Formula	Symmetry	Case	Functional	Electronic specific heat coefficient [mJ/(mol K²)]
TaV2CN2	Cm	-	PBEsol+DMFT	11.556
Ta4TiC2N3	P3m1	-	PBEsol+DMFT	15.60
MnAl3	P4_2/mnm	(001) biaxial strain, ε∥ = +1.6%, ε⊥ = 0	PBEsol+DMFT	17.168
L12 TiCo3	Pm-3m	-3% biaxial strain in the (110) plane	PBEsol+DMFT	19.868
Ti3Te	-	(111)-oriented film, thickness of about 7 Å, with substitution of the outermost Ti by Sn	PBEsol+DMFT	11.240
Zr2MoGe2	P4/mbm	+1% biaxial strain parallel to (100)	PBEsol+DMFT	3.625
ScNiP	Pnma	(100)-oriented surface, 6.3-Å-thick slab	PBEsol+DMFT	3.270
Ti6N2O	P-31m	-	PBEsol+DMFT	21.618
ScTi2Si2	P4/mbm	-	PBEsol+DMFT	16.335
Mo2WVSe5Te3	Pm	-	PBEsol+DMFT	10.42
TiIr2Ga	I4/mmm	-	PBEsol+DMFT	2.336
SrV2Al9	P6/mmm	-	PBEsol+DMFT	20.52
Rh2AlGa	P-3m1	superlattice, 3/3 stacking	PBEsol+DMFT	3.220
CrFe2Rh	I4/mmm	-	PBEsol+DMFT	25.780
LaRuIn	P-62m	(10-10) surface, 6.4 Å film	PBEsol+DMFT	2.208
V6WSi	Pm-3	-	PBEsol+DMFT	13.680
Mn2B2Si	Cmmm	-	PBEsol+DMFT	9.985
Co3Ni3Al5Ge	Cmm2	using the Co3Ru3Al5Ge cell parameters	PBEsol+DMFT	34.96
CuCo3Pt2	P2/m	-	PBEsol+DMFT	112.98
Sr2Nb3O8	C2/m	-	PBEsol+DMFT	18.02
Ru2PtAl3	P2/m	-	PBEsol+DMFT	3.198
TiCo2Ge	Pm-3m	-	PBEsol+DMFT	22.092
VWCN	Amm2	using the NbWCN cell parameters	PBEsol+DMFT	1.644
TiAu5	Cmmm	-	PBEsol+DMFT	19.638